Computed values

When orthorhombic GaHgSbTe (Pmm2, no. 25) is calculated with r2SCAN+rVV10, the G is 19 GPa and the E is 51 GPa.
We ran r2SCAN on tetragonal AgPdLaSi₂ (I-4m2, no. 119) and found that its G is 57.7 GPa, its E is 148 GPa, its Poisson's ratio is 0.28, its mass per unit volume is 7.17 g cm⁻³, its bulk modulus (K) is 114 GPa and its AU is 0.27.
We ran r2SCAN on rhombohedral InCu₄P₁₀ (R3m, no. 160) and found that its G is 42 GPa and its E is 104 GPa.
We ran r2SCAN on monoclinic Zr₁₁ScN₁₆ (Pm, no. 6) and found that its G is 93 GPa and its E is 242 GPa.
When orthorhombic Al₁₀Ag₂La (Fmmm, no. 69) is calculated with r2SCAN, the G is 39.2 GPa, the E is 102 GPa, the Poisson's ratio is 0.30, the mass per unit volume is 4.45 g cm⁻³, the bulk modulus (K) is 85.5 GPa and the AU is 0.26.
We ran r2SCAN on tetragonal PdIrMg₂ (P4/mmm, no. 123) and found that its G is 65.4 GPa, its E is 168 GPa, its Poisson's ratio is 0.29, its mass per unit volume is 9.56 g cm⁻³, its bulk modulus (K) is 132 GPa and its AU is 0.52.
When orthorhombic PtRhRuMo (Pmmm, no. 47) is calculated with r2SCAN, the G is 168 GPa, the E is 425 GPa, the Poisson's ratio is 0.27, the mass per unit volume is 14.3 g cm⁻³, the bulk modulus (K) is 305 GPa and the AU is 0.29.
We ran r2SCAN+rVV10 on tetragonal In₃AgP₂Se₂ (P-4m2, no. 115) and found that its G is 19.9 GPa, its E is 54.0 GPa, its Poisson's ratio is 0.35, its mass per unit volume is 5.26 g cm⁻³, its bulk modulus (K) is 61.4 GPa and its AU is 0.59.